Crystal	Symmetry	Theory	net spin moment [μB per atom]
InCrCl4	C2/c, No. 15	r2SCAN+U+rVV10	0.50